{"compound": "Al2SiS", "space_group": "I-42d", "method": "PBEsol", "average volume per atom [Å^3/atom]": 22}
{"compound": "AsH₄Br", "space_group": "P4/nmm", "system": "fixed PH₄Br cell", "method": "HSE06+D3", "calculated direct gap E_g,dir [eV]": 5.132}